crystal, space group, functional, cell volume (52 atoms) [Å³]
GeV4Te4S4, F-43m, r2SCAN, 1250